{"formula": "NaPd2InO6", "sg": "Cmcm", "xc": "DFT (r2SCAN)", "total spin moment per formula unit [μB]": 0.00}